| Crystal | Space group | Case | Theory | Surface electron affinity [eV] |
|---|---|---|---|---|
| GeSnSSe | R3m | (11-20)-oriented surface, film 8.0 angstroms in thickness | HSE06@PBE | 3.70 |